* strontium copper arsenide (Sr3Cu2As4) (space group C2/m): r²SCAN plasma energy 1.00 eV, RMS Fermi velocity 4.62 ×10⁵ m/s, ρ·λ 263 ×10⁻¹⁶ Ω m², minimum plasma energy ħω_p 0.37 eV, largest principal plasma frequency 1.44 eV, product of bulk resistivity and mean free path (ρ0λ) along the optimal axis 146 ×10⁻¹⁶ Ω m²
* vanadium osmium silicide (V2Os3Si2) (space group R3m): r²SCAN plasma energy 0.49 eV, RMS Fermi velocity 1.79 ×10⁵ m/s, ρ·λ 403 ×10⁻¹⁶ Ω m², minimum plasma energy ħω_p 0.42 eV, largest principal plasma frequency 0.52 eV, product of bulk resistivity and mean free path (ρ0λ) along the optimal axis 347 ×10⁻¹⁶ Ω m²
* CoPuBC (space group P4/nmm): r²SCAN plasma energy 2.35 eV, RMS Fermi velocity 1.82 ×10⁵ m/s, ρ·λ 22.9 ×10⁻¹⁶ Ω m², minimum plasma energy ħω_p 1.68 eV, largest principal plasma frequency 2.62 eV, product of bulk resistivity and mean free path (ρ0λ) along the optimal axis 19.7 ×10⁻¹⁶ Ω m²
* Ti3RhC (space group Cmcm): r²SCAN plasma energy 2.81 eV, RMS Fermi velocity 1.93 ×10⁵ m/s, ρ·λ 13.4 ×10⁻¹⁶ Ω m², minimum plasma energy ħω_p 2.43 eV, largest principal plasma frequency 3.02 eV, product of bulk resistivity and mean free path (ρ0λ) along the optimal axis 11.7 ×10⁻¹⁶ Ω m²
* FePtAu2 intermetallic (space group P4mm): r²SCAN plasma energy 6.39 eV, RMS Fermi velocity 6.77 ×10⁵ m/s, ρ·λ 9.93 ×10⁻¹⁶ Ω m², minimum plasma energy ħω_p 6.09 eV, largest principal plasma frequency 6.53 eV, product of bulk resistivity and mean free path (ρ0λ) along the optimal axis 8.74 ×10⁻¹⁶ Ω m²
* Y4Ru3Rh (space group P4/mmm): r²SCAN plasma energy 6.15 eV, RMS Fermi velocity 7.28 ×10⁵ m/s, ρ·λ 9.75 ×10⁻¹⁶ Ω m², minimum plasma energy ħω_p 6.11 eV, largest principal plasma frequency 6.21 eV, product of bulk resistivity and mean free path (ρ0λ) along the optimal axis 9.69 ×10⁻¹⁶ Ω m²
* calcium nickel indium silicide (Ca2Ni4InSi3) (space group P-4m2): r²SCAN plasma energy 4.57 eV, RMS Fermi velocity 4.66 ×10⁵ m/s, ρ·λ 11.5 ×10⁻¹⁶ Ω m², minimum plasma energy ħω_p 3.95 eV, largest principal plasma frequency 4.86 eV, product of bulk resistivity and mean free path (ρ0λ) along the optimal axis 9.75 ×10⁻¹⁶ Ω m²
* MgZn6Ga6 intermetallic (space group P6/mmm): r²SCAN plasma energy 7.01 eV, RMS Fermi velocity 10.4 ×10⁵ m/s, ρ·λ 11.3 ×10⁻¹⁶ Ω m², minimum plasma energy ħω_p 6.85 eV, largest principal plasma frequency 7.32 eV, product of bulk resistivity and mean free path (ρ0λ) along the optimal axis 10.7 ×10⁻¹⁶ Ω m²